Q: What does r²SCAN give for Zr₃O (R3̄c)?
A: The Drude plasma frequency is 2.11 eV, the √⟨v_F²⟩ is 3.07 ×10⁵ m/s, the product of electrical resistivity ρ and carrier mean free path λ is 34.8 ×10⁻¹⁶ Ω m², the lowest plasma frequency ωp is 1.74 eV, the ωp,max is 2.69 eV and the resistivity–mean free path product along the best axis is 21.2 ×10⁻¹⁶ Ω m².

Q: What does r2SCAN+rVV10 give for La₄P₃S (Cmmm)?
A: The Drude plasma frequency is 3.43 eV, the √⟨v_F²⟩ is 6.99 ×10⁵ m/s, the product of electrical resistivity ρ and carrier mean free path λ is 29.4 ×10⁻¹⁶ Ω m², the lowest plasma frequency ωp is 3.40 eV, the ωp,max is 3.47 eV and the resistivity–mean free path product along the best axis is 28.9 ×10⁻¹⁶ Ω m².

Q: What does r²SCAN give for CaNi₂Zn₉ (I4₁/amd)?
A: The Drude plasma frequency is 3.72 eV, the √⟨v_F²⟩ is 3.54 ×10⁵ m/s, the product of electrical resistivity ρ and carrier mean free path λ is 14.1 ×10⁻¹⁶ Ω m², the lowest plasma frequency ωp is 3.54 eV, the ωp,max is 3.81 eV and the resistivity–mean free path product along the best axis is 13.3 ×10⁻¹⁶ Ω m².

Q: What does r²SCAN give for Ca₂GaSi₂ (C2/m)?
A: The Drude plasma frequency is 2.75 eV, the √⟨v_F²⟩ is 4.01 ×10⁵ m/s, the product of electrical resistivity ρ and carrier mean free path λ is 28.8 ×10⁻¹⁶ Ω m², the lowest plasma frequency ωp is 1.72 eV, the ωp,max is 3.42 eV and the resistivity–mean free path product along the best axis is 20.2 ×10⁻¹⁶ Ω m².

Q: What does r²SCAN give for Ca2ZnBiN (P4/mmm)?
A: The Drude plasma frequency is 2.26 eV, the √⟨v_F²⟩ is 6.04 ×10⁵ m/s, the product of electrical resistivity ρ and carrier mean free path λ is 63.1 ×10⁻¹⁶ Ω m², the lowest plasma frequency ωp is 1.64 eV, the ωp,max is 3.14 eV and the resistivity–mean free path product along the best axis is 33.9 ×10⁻¹⁶ Ω m².

Task: estimate the r²SCAN result for Mg₂ZnGa (Amm2).
Answer: Drude plasma frequency 7.06 eV, √⟨v_F²⟩ 11.4 ×10⁵ m/s, product of electrical resistivity ρ and carrier mean free path λ 12.0 ×10⁻¹⁶ Ω m², lowest plasma frequency ωp 4.93 eV, ωp,max 8.85 eV and resistivity–mean free path product along the best axis 8.67 ×10⁻¹⁶ Ω m²

Q: What does r²SCAN give for Eu2(AsO4)(CO3) (P-1)?
A: The Drude plasma frequency is 0.18 eV, the √⟨v_F²⟩ is 0.11 ×10⁵ m/s, the product of electrical resistivity ρ and carrier mean free path λ is 181 ×10⁻¹⁶ Ω m², the lowest plasma frequency ωp is 0.14 eV, the ωp,max is 0.21 eV and the resistivity–mean free path product along the best axis is 132 ×10⁻¹⁶ Ω m².

Q: What does r²SCAN give for Sc5MgAg6 (Immm)?
A: The Drude plasma frequency is 4.17 eV, the √⟨v_F²⟩ is 4.30 ×10⁵ m/s, the product of electrical resistivity ρ and carrier mean free path λ is 12.9 ×10⁻¹⁶ Ω m², the lowest plasma frequency ωp is 3.79 eV, the ωp,max is 4.69 eV and the resistivity–mean free path product along the best axis is 10.4 ×10⁻¹⁶ Ω m².

Q: What does r²SCAN give for Fe₂Co₃Pt₂ (C2/m)?
A: The Drude plasma frequency is 5.16 eV, the √⟨v_F²⟩ is 5.01 ×10⁵ m/s, the product of electrical resistivity ρ and carrier mean free path λ is 11.9 ×10⁻¹⁶ Ω m², the lowest plasma frequency ωp is 4.92 eV, the ωp,max is 5.61 eV and the resistivity–mean free path product along the best axis is 10.3 ×10⁻¹⁶ Ω m².

Q: What does r²SCAN give for La₆GeSi₂ (Immm)?
A: The Drude plasma frequency is 1.44 eV, the √⟨v_F²⟩ is 1.58 ×10⁵ m/s, the product of electrical resistivity ρ and carrier mean free path λ is 41.3 ×10⁻¹⁶ Ω m², the lowest plasma frequency ωp is 1.19 eV, the ωp,max is 1.57 eV and the resistivity–mean free path product along the best axis is 35.7 ×10⁻¹⁶ Ω m².

Task: estimate the r²SCAN result for Y₄PtGe₈ (Pmm2).
Answer: Drude plasma frequency 4.15 eV, √⟨v_F²⟩ 6.64 ×10⁵ m/s, product of electrical resistivity ρ and carrier mean free path λ 20.3 ×10⁻¹⁶ Ω m², lowest plasma frequency ωp 2.02 eV, ωp,max 5.01 eV and resistivity–mean free path product along the best axis 14.4 ×10⁻¹⁶ Ω m²

Q: What does r²SCAN give for Ti₆Nb₅Pd (Immm)?
A: The Drude plasma frequency is 3.72 eV, the √⟨v_F²⟩ is 2.54 ×10⁵ m/s, the product of electrical resistivity ρ and carrier mean free path λ is 9.88 ×10⁻¹⁶ Ω m², the lowest plasma frequency ωp is 3.15 eV, the ωp,max is 4.43 eV and the resistivity–mean free path product along the best axis is 7.06 ×10⁻¹⁶ Ω m².

Q: What does r²SCAN give for YRuB₂ (Pnma)?
A: The Drude plasma frequency is 2.07 eV, the √⟨v_F²⟩ is 1.77 ×10⁵ m/s, the product of electrical resistivity ρ and carrier mean free path λ is 22.4 ×10⁻¹⁶ Ω m², the lowest plasma frequency ωp is 2.02 eV, the ωp,max is 2.18 eV and the resistivity–mean free path product along the best axis is 20.2 ×10⁻¹⁶ Ω m².

Q: What does r²SCAN give for HfZrCu (Cmcm)?
A: The Drude plasma frequency is 3.52 eV, the √⟨v_F²⟩ is 4.28 ×10⁵ m/s, the product of electrical resistivity ρ and carrier mean free path λ is 18.5 ×10⁻¹⁶ Ω m², the lowest plasma frequency ωp is 3.14 eV, the ωp,max is 3.90 eV and the resistivity–mean free path product along the best axis is 15.0 ×10⁻¹⁶ Ω m².

Task: estimate the r2SCAN+rVV10 result for Y6RuSb2 (P-62m).
Answer: Drude plasma frequency 1.63 eV, √⟨v_F²⟩ 2.34 ×10⁵ m/s, product of electrical resistivity ρ and carrier mean free path λ 46.7 ×10⁻¹⁶ Ω m², lowest plasma frequency ωp 1.43 eV, ωp,max 1.97 eV and resistivity–mean free path product along the best axis 32.7 ×10⁻¹⁶ Ω m²

Task: estimate the r2SCAN+rVV10 result for Hf₂SbSe₂ (R3̄m).
Answer: Drude plasma frequency 3.05 eV, √⟨v_F²⟩ 4.79 ×10⁵ m/s, product of electrical resistivity ρ and carrier mean free path λ 25.8 ×10⁻¹⁶ Ω m², lowest plasma frequency ωp 0.81 eV, ωp,max 3.69 eV and resistivity–mean free path product along the best axis 17.7 ×10⁻¹⁶ Ω m²